First-principles data

DFT-r2SCAN gives PbSeSn$_2$Te$_2$ (C2, monoclinic) (remark: doubtful: the cells may differ in a second way, such as a distortion that only some of them made, so their differences needn't come from the stated change) a volume of 32.1 Å³ per atom.
DFT-r2SCAN predicts that La$_2$O$_4$Si (P$\bar{1}$, triclinic) has a volume of 16.3 Å³ per atom.